Task: estimate the r²SCAN+rVV10 result for cubic Br1 I1 Tl2 [Fm-3m, No. 225].
Answer: crystallographic density Dx 7.57 g cm⁻³, energy relative to competing phases 16 meV per atom and atomization energy per atom 2.73 eV/atom

Task: estimate the vdW-DF3-opt2 result for BaSrF4 [R-3m].
Answer: crystallographic density Dx 4.65 g cm⁻³ and energy relative to competing phases 15 meV per atom

Q: What does DFT (PBEsol) give for rhombohedral Mo1 Tc3 Zr2 [R-3m, No. 166]?
A: The crystallographic density Dx is 9.35 g cm⁻³ and the DOS(EF) is 1.01 per eV per atom.

Task: estimate the r²SCAN+D4 result for S2Br2 [I-4].
Answer: crystallographic density Dx 2.67 g cm⁻³ and energy relative to competing phases 45 meV per atom

Measurements on WS2 (P63/mmc) find a density of 7.5 g/cm³ (C7).
Q: What does rev-vdW-DF2 give for tungstenite (WS2) [P63/mmc, No. 194]?
A: The crystallographic density Dx is 7.61 g cm⁻³ and the energy relative to competing phases is -893 meV per atom.

Q: What does DFT (PBE) give for CuCrO2 [R-3m]?
A: The crystallographic density Dx is 5.55 g cm⁻³, the energy relative to competing phases is 3 meV per atom and the atomization energy per atom is 4.90 eV/atom.

Q: What does r2SCAN meta-GGA give for orthorhombic Al1 C1 Y1 [Cmcm, No. 63]?
A: The crystallographic density Dx is 4.32 g cm⁻³, the energy relative to competing phases is 5 meV per atom, the atomization energy per atom is 5.62 eV/atom and the DOS(EF) is 0.12 per eV per atom.

In experiments on Br (Cmce), the density is 4.05 g/cm³ (solid, solid) and the cohesive energy is 1.22 eV per atom (solid, 0 K).
Q: What does r²SCAN+rVV10 give for orthorhombic Br [Cmce, No. 64]?
A: The crystallographic density Dx is 4.35 g cm⁻³, the energy relative to competing phases is 0 meV per atom and the atomization energy per atom is 1.48 eV/atom.

Task: estimate the r²SCAN+rVV10 result for monoclinic Hg2 O4 W1 [C2/c, No. 15].
Answer: crystallographic density Dx 9.67 g cm⁻³, energy relative to competing phases -24 meV per atom and atomization energy per atom 4.55 eV/atom

Task: estimate the r2SCAN meta-GGA result for cubic elpasolite Cs2KYF6.
Answer: crystallographic density Dx 4.01 g cm⁻³, energy relative to competing phases -20 meV per atom and atomization energy per atom 4.76 eV/atom

Task: estimate the r²SCAN+rVV10 result for tetragonal Pa1 Sb1 Te1 [I4/mmm, No. 139].
Answer: crystallographic density Dx 9.38 g cm⁻³, energy relative to competing phases 24 meV per atom, atomization energy per atom 4.89 eV/atom and DOS(EF) 0.77 per eV per atom

Q: What does r²SCAN+rVV10 give for hexagonal Sc1 Zn3 [P63/mmc, No. 194]?
A: The crystallographic density Dx is 6.31 g cm⁻³, the energy relative to competing phases is 29 meV per atom, the atomization energy per atom is 2.65 eV/atom and the DOS(EF) is 0.41 per eV per atom.

Q: What does r²SCAN+rVV10 give for cristobalite-type PON [I212121, No. 24]?
A: The crystallographic density Dx is 2.78 g cm⁻³, the energy relative to competing phases is -57 meV per atom and the atomization energy per atom is 5.05 eV/atom.

Q: What does r²SCAN+rVV10 give for orthorhombic F7 K1 Lu2 [Cmmm, No. 65]?
A: The crystallographic density Dx is 5.48 g cm⁻³, the energy relative to competing phases is 54 meV per atom and the atomization energy per atom is 5.78 eV/atom.

Q: What does r²SCAN+rVV10 give for TaPtSi [Pnma]?
A: The crystallographic density Dx is 14.95 g cm⁻³, the energy relative to competing phases is -43 meV per atom, the atomization energy per atom is 7.19 eV/atom and the DOS(EF) is 0.48 per eV per atom.

Q: What does r2SCAN meta-GGA give for orthorhombic Al2 Lu1 Zn2 [Cmmm, No. 65]?
A: The crystallographic density Dx is 7.00 g cm⁻³, the atomization energy per atom is 3.20 eV/atom and the DOS(EF) is 0.316 per eV per atom.